Calculated properties

formula  symmetry  theory  result
Y2RuSn2  C2/m  r2SCAN meta-GGA  energy above hull 15 meV/atom; cohesive energy 4.91 eV/atom; states at Fermi level 0.46 per eV per atom; unenhanced Sommerfeld coefficient 5.45 mJ/(mol K²); density 7.09 g/cm³; formation energy with spin-orbit coupling -0.702 eV/atom
Sr3AlO  Pm-3m, #221  PET-OMAD-S (machine-learned potential)  lowest optical phonon at the zone centre (negative if imaginary) 81.23 cm⁻¹; mean linear thermal expansion coefficient at 300 K 15.54 10⁻⁶/K; mean Grüneisen parameter at 300 K 1.310; heat capacity at constant pressure at 300 K 120.60 J/(mol K); entropy at 298.15 K 186.55 J/(mol K)